Crystal  Symmetry  Functional  Remark  Result
Zr4InAlC2  P-6m2  DFT-r2SCAN  -  electrons per atom (filled shells, Al 3p) 2.2; band centre from the Fermi level (filled shells, Al 3p) -1.84 eV; electrons per atom (filled shells, C 2p) 3.3; band centre from the Fermi level (filled shells, C 2p) -3.11 eV
ordered Y2Mg0.5Zn0.5Ag  R-3m  DFT-r2SCAN  -  states at the Fermi level 0.84 per eV per atom
Ni(111) on Mg2SiO4(100) (olivine structure)  -  r2SCAN+rVV10  this method failed a lab check: a work of adhesion's change between two substrates  work of separation 1.09 J/m²; work of adhesion (at most twice the metal's surface energy) 1.09 J/m²; contact angle 124 degrees
BeCdGe2As4  I-4  r2SCAN+SOC  The undoped crystal's own electrons and holes change the coefficient by 10 μV/K or more up to 10¹⁸ per cm³ at 600 K and up to 10¹⁹ at 900 K, and the second set's often at heavier doping and lower temperature too. Those values hang on the gap, and on giving electrons and holes the same relaxation time. r2SCAN usually makes a gap too narrow. HSE06 gives these bands a gap of 0.91 eV  undoped conductivity over relaxation time (a, 300 K) 3e-05 ×10¹⁸ per Ω m s; undoped conductivity over relaxation time (a, 600 K) 0.019 ×10¹⁸ per Ω m s; undoped conductivity over relaxation time (a, 900 K) 0.24 ×10¹⁸ per Ω m s; undoped conductivity over relaxation time (c, 300 K) 2.2e-05 ×10¹⁸ per Ω m s; undoped conductivity over relaxation time (c, 600 K) 0.015 ×10¹⁸ per Ω m s; undoped conductivity over relaxation time (c, 900 K) 0.18 ×10¹⁸ per Ω m s